Calculated properties

Calculations on Sr2HfSe4 (space group P21/m) with DFT (PBEsol) yield a ΔHf of -1.63 eV/atom.